At the PET-OMat-S (machine-learned potential) level, TiTaCo3Ag [R3m] shows a volume of the unit cell (hexagonal axes) of 249.5 Å³ and a number of formula units Z of 3.